DFT results

formula & space group & theory & remark & result \\
\hline
monoclinic Ho2 Se6 Tl2 U1 & C2/m & r²SCAN+rVV10 & - & unit cell volume (Z = 2) 675.0 Å³ \\
tetragonal Ba$_2$Nb$_5$O$_9$ & P4/mmm & r²SCAN+SOC & - & unit cell volume 213.9 Å³; number of atoms in the cell 16 \\
Sr2Cu2GeSi & P4mm & PET-OMat-S (machine-learned potential) & - & unit cell volume 134.3 Å³; number of atoms in the cell 6 \\
double perovskite Ba2CdWO6 & - & r2SCAN & - & unit cell volume (40 atoms) 584.8 Å³ \\
NaTlO & P63mc & r2SCAN & - & unit cell volume (6 atoms) 120.0 Å³; volume per atom 19.99 Å³ \\
LaMg3P3 & P-31m & r2SCAN & - & unit cell volume (Z = 2) 333.6 Å³ \\
orthorhombic NiCu & Pmma & MEAM (force field) & - & unit cell volume 45.48 Å³; number of formula units Z 2; volume per atom 11.37 Å³ \\
cubic YCu$_3$O$_4$ & Pm$\bar{3}$n & r2SCAN & - & unit cell volume (Z = 2) 175.2 Å³ \\
FeTi2NbO8 & C2/m & r²SCAN+U & - & unit cell volume 259.9 Å³; number of atoms in the cell 24 \\
GaN & - & PBEsol+D3(BJ) & - & unit cell volume (Z = 2) 45.26 Å³; volume per atom 11.32 Å³ \\
tetragonal NbTaSi & I4/mmm & PBEsol & - & unit cell volume 196.7 Å³; number of formula units Z 4; volume per atom 16.40 Å³ \\
orthorhombic AgZn$_2$GaO$_4$ & Aem2 & PBEsol & doubtful: it relaxed to a cell whose proportions differ from the given one's by over 8% & unit cell volume 402.7 Å³; number of atoms in the cell 32 \\
vacancy-ordered double perovskite Cs$_2$HfI$_6$ & - & r²SCAN+rVV10 & - & unit cell volume (36 atoms) 1553 Å³; volume per atom 43.13 Å³ \\
tetragonal In$_4$P$_2$AsSb & I$\bar{4}$ & r2SCAN & - & unit cell volume 457.1 Å³; number of formula units Z 2 \\
Pb3Zn4Te7 & Cm & PBEsol & - & unit cell volume 953.2 Å³; number of formula units Z 2; volume per atom 34.04 Å³ \\
tetragonal Zr$_2$Ta$_2$NbAl$_{15}$ & I4mm & r2SCAN & - & unit cell volume 1309 Å³; number of formula units Z 4 \\